DFT results

HfN6Nb3Ti2 (Pmm2) | PET-OMAD-S (machine-learned potential) | conventional cell volume (12 atoms): 123.7 Å³ | volume per atom: 10.31 Å³
Cu2OS (Fmmm) | MS1 | cell volume (32 atoms): 461.4 Å³
CdPdRhSc (F-43m) | DFT-LDA | unit cell volume (16 atoms): 252.4 Å³
Ca2N (R-3m) | rev-vdW-DF2 | unit cell volume (hexagonal axes): 214.7 Å³ | number of formula units Z: 3
fcc Ca (Fm-3m) | vdW-DF3-opt2 | unit-cell volume: 161.0 Å³ | number of atoms in the cell: 4 | volume per atom: 40.25 Å³
Ag2PbTe3 (Imm2) | r2SCAN meta-GGA | cell volume V: 415.6 Å³ | number of formula units Z: 2
ClRhS (P3m1) | r2SCAN+rVV10 | conventional cell volume (3 atoms): 57.42 Å³
CaFeAl3 (Pm-3m) | r2SCAN meta-GGA | volume of the conventional unit cell: 94.15 Å³ | number of atoms in the cell: 5